DFT results

formula	space group	functional	result
Fe₁₄CrGe	Cmmm	r2SCAN meta-GGA	states at the Fermi level per eV per atom of its element (Cr 3d) 1.13; states at the Fermi level per eV per atom of its element (Fe 3d) 0.50; states at the Fermi level per eV per atom of its element (Ge 4s) 0.062; states at the Fermi level per eV per atom of its element (Ge 4p) 0.31
Ca2AuIn3	Pmm2	r2SCAN meta-GGA	states at the Fermi level per eV per atom of its element (Ca 3d) 0.29; states at the Fermi level per eV per atom of its element (Au 5d) 0.052; states at the Fermi level per eV per atom of its element (In 5s) 0.020; states at the Fermi level per eV per atom of its element (In 5p) 0.36
SnIn₄LaS₈	R3m	r2SCAN+rVV10	states at the Fermi level per eV per atom of its element (S 3p) 0.097
ZnRuZrSc	P4mm	r2SCAN meta-GGA	states at the Fermi level per eV per atom of its element (Sc 3d) 0.61; states at the Fermi level per eV per atom of its element (Zr 4d) 1.15; states at the Fermi level per eV per atom of its element (Ru 4d) 0.27; states at the Fermi level per eV per atom of its element (Zn 3d) 0.025
AgIrB	Fdd2	r2SCAN meta-GGA	states at the Fermi level per eV per atom of its element (Ir 5d) 0.23; states at the Fermi level per eV per atom of its element (Ag 4d) 0.034; states at the Fermi level per eV per atom of its element (B 2p) 0.12
GaZn₂Zr₂	C2/m	r2SCAN meta-GGA	states at the Fermi level per eV per atom of its element (Zr 4d) 0.83; states at the Fermi level per eV per atom of its element (Zn 3d) 0.018; states at the Fermi level per eV per atom of its element (Ga 4s) 0.009; states at the Fermi level per eV per atom of its element (Ga 4p) 0.14
Cu₂Pd₂As	C2/c	r2SCAN meta-GGA	states at the Fermi level per eV per atom of its element (Pd 4d) 0.27; states at the Fermi level per eV per atom of its element (Cu 3d) 0.12; states at the Fermi level per eV per atom of its element (As 4s) 0.059; states at the Fermi level per eV per atom of its element (As 4p) 0.48
Zn₄CaBa	Immm	r2SCAN meta-GGA	states at the Fermi level per eV per atom of its element (Ba 5d) 1.12; states at the Fermi level per eV per atom of its element (Ca 3d) 0.66; states at the Fermi level per eV per atom of its element (Zn 3d) 0.006